{"compound": "Cl6NbRb (11-20) surface", "space_group": "R-3m, no. 166", "system": "4.8 Å thick", "method": "HSE06", "surface electron affinity [eV]": 4.7}
{"compound": "ScVO3", "space_group": "Pnma", "system": "(001) surface, ending in O over 2 O and Sc, from the bulk band edges", "method": "r²SCAN+U", "surface electron affinity [eV]": 3.2}
{"compound": "potassium nitrite (010) surface", "space_group": "P21/c, no. 14", "system": "14.3 Å thick", "method": "LDA", "surface electron affinity [eV]": 3.0}
{"compound": "strontium gallium tantalate (110) surface", "space_group": "I4/m, no. 87", "system": "Sr2O2 termination above O, from the bulk band edges", "method": "r2SCAN", "surface electron affinity [eV]": -0.2}
{"compound": "Bi2Pt4Sb2Ti3 (101) surface", "space_group": "I-42m, no. 121", "system": "Bi termination above Pt, from the bulk band edges", "method": "HSE06", "surface electron affinity [eV]": 3.6}
{"compound": "Cr2GaKO8 (11-2) surface", "space_group": "C2/m, no. 12", "system": "O termination above O and 2 O, from the bulk band edges", "method": "r2SCAN", "surface electron affinity [eV]": 5.6}
{"compound": "lithium peroxide (20-1) surface", "space_group": "C2/m, no. 12", "system": "Li termination above O, from the bulk band edges", "method": "HSE06", "surface electron affinity [eV]": 0.2}
{"compound": "MnPO4·H2O", "space_group": "C2/c", "system": "(111) surface, ending in O over O, from the bulk band edges", "method": "HSE06", "surface electron affinity [eV]": 5.3}
{"compound": "Pb3S4Sn (010) surface", "space_group": "P21/m, no. 11", "system": "8.3 Å thick", "method": "SCAN+rVV10", "surface electron affinity [eV]": 3.3}
{"compound": "Te3V2 (20-1) surface", "space_group": "C2/m, no. 12", "system": "Te termination above Te and Te, from the bulk band edges", "method": "r²SCAN+rVV10", "surface electron affinity [eV]": 4.7}
{"compound": "BaNb2O8Sn (100) surface", "space_group": "C2/m, no. 12", "system": "9.0 Å thick", "method": "HSE06", "surface electron affinity [eV]": 4.1}
{"compound": "ordered GaSe0.5S0.5", "system": "two-dimensional (2D) nanosheet", "method": "HSE06", "electron affinity [eV]": 3.4}
{"compound": "SrGa2Se4", "space_group": "Cccm", "system": "(010) surface, ending in half a plane of Sr over Se, from the bulk band edges", "method": "HSE06", "surface electron affinity [eV]": 1.9}
{"compound": "NaCa2IO6", "space_group": "P21/c", "system": "(010) surface, ending in O over O, from the bulk band edges", "method": "r2SCAN", "surface electron affinity [eV]": 3.3}
{"compound": "thorium germanate (100) surface", "space_group": "I41/amd, no. 141", "system": "O termination above ThGeO2, from the bulk band edges", "method": "r2SCAN", "surface electron affinity [eV]": 2.9}
{"compound": "AgCuSiTe4Zn (110) surface", "space_group": "I-4, no. 82", "system": "half a layer of AgCuTe2 termination above Te, from the bulk band edges", "method": "r²SCAN+rVV10", "surface electron affinity [eV]": 4.7}